Calculated properties

According to DFT-r2SCAN, monoclinic Ca<sub>2</sub>Pt<sub>2</sub>P (C2/c, monoclinic) has a CIELAB lightness L* of 71, a CIELAB a* of 0.00, a colour coordinate b* of 1 and a CIE 1976 a,b chroma of 1.

According to DFT-r2SCAN, trigonal Sr<sub>2</sub>Pd<sub>12</sub>P<sub>7</sub> (P-3, trigonal) has a (ρλ)_max (worst transport axis) of 27.4 ×10⁻¹⁶ Ω m².

At the r2SCAN+rVV10 level, C3H6ClNO (P21/c) shows a n(C 2p) per atom summed over filled states of 2.6, a normalized first moment of the occupied C 2p projected density of states about the VBM of -4.68 eV, a n(H 1s) per atom summed over filled states of 0.6, a normalized first moment of the occupied H 1s projected density of states about the VBM of -5.42 eV, a n(O 2p) per atom summed over filled states of 4.7 and a normalized first moment of the occupied O 2p projected density of states about the VBM of -2.39 eV.

At the r2SCAN + SOC level, valence-band holes in monoclinic GaAlTe<sub>3</sub> (Cc, monoclinic) (remark: The undoped crystal's own electrons and holes change the coefficient by 10 μV/K or more up to 10¹⁸ per cm³ at 900 K, and the second set's often at heavier doping and lower temperature too. Those values hang on the gap, and on giving electrons and holes the same relaxation time. r2SCAN usually makes a gap too narrow. HSE06 gives these bands a gap of 1.23 eV) shows a highest power factor normalised by the relaxation time at room temperature of 5.0 ×10¹⁰ W/(m K² s), a highest power factor normalised by the relaxation time at 600 K of 16 ×10¹⁰ W/(m K² s) and a highest power factor normalised by the relaxation time at 900 K of 25 ×10¹⁰ W/(m K² s).

According to MVS, orthorhombic Y<sub>2</sub>TaAs<sub>3</sub>O (Immm, orthorhombic) has a computed band-gap energy of 0.00 eV.

At the r2SCAN+U and HSE06 level, monoclinic Sr<sub>2</sub>YMoO<sub>6</sub> (C2/m, monoclinic) shows a high-frequency dielectric constant ε<sub>∞</sub> of 4.34, a lattice contribution to the static dielectric constant of 29.2, an index of refraction (n) of 2.08, a Δn of 0.011, a reflectivity below the band gap of 0.123 and an electronic polarizability of 17.6 Å³ per formula unit.

According to HISS, tetragonal CaAuZn<sub>2</sub>Si (I4mm, tetragonal) (-3.6% uniaxial strain parallel to [100]) has an electronic DOS in a window of about ±0.2 eV centered on the Fermi energy of 0.279 states/eV per atom, an elastic strain energy of 9.227 meV atom⁻¹ and a longitudinal stress in uniaxial tension (+) or compression (−) of -4.106 GPa.

At the r2SCAN+rVV10 level, monoclinic Y<sub>4</sub>GaSbTe<sub>2</sub> (P2/m, monoclinic) shows a mean atoms-in-molecules (AIM) basin volume for Y of 17.1 Å3, a mean atoms-in-molecules (AIM) basin volume for Ga of 36.5 Å3, a mean atoms-in-molecules (AIM) basin volume for Sb of 40.9 Å3 and a mean atoms-in-molecules (AIM) basin volume for Te of 41.3 Å3.

According to r2SCAN+rVV10 shifted to the HSE06 gap, Rb2LiBiCl6 (Fm-3m) has a direct absorption onset at α = 10 μm⁻¹ of 4.99 eV, a direct optical absorption coefficient α at λ = 589 nm of 0.00 per μm and a η<sub>max</sub> of an ideal 0.5 μm thick solar cell (direct transitions only) of 0.0 %.

According to DFT-r2SCAN, trigonal Ag<sub>2</sub>HPO<sub>4</sub> (P3<sub>1</sub>12, trigonal) has a ∂E<sub>g</sub>/∂p of 19.9 meV/GPa, a computed band gap volume deformation potential of -1.52 eV, a computed hydrostatic deformation potential of the lowest direct gap (dE/d ln V) of -1.17 eV and a bulk modulus B of 76.3 GPa.

At the DFT-r2SCAN level, tetragonal Zr<sub>5</sub>MoRh<sub>4</sub> (P4/mmm, tetragonal) shows a stiffness matrix element C<sub>11</sub> of 229 GPa, a stiffness matrix element C<sub>12</sub> of 162 GPa, a stiffness matrix element C<sub>13</sub> of 119 GPa, a stiffness matrix element C<sub>33</sub> of 269 GPa, a stiffness matrix element C<sub>44</sub> of 37.4 GPa and a stiffness matrix element C<sub>66</sub> of 46.0 GPa.

According to RPA+ on r2SCAN's orbitals, migration of the silicon interstitial in WSe<sub>2</sub> (bulk 2H, 2+ charge state) (remark: this method missed its lab check) has an activation energy for migration in the (0 0 1) plane of 1.13 eV.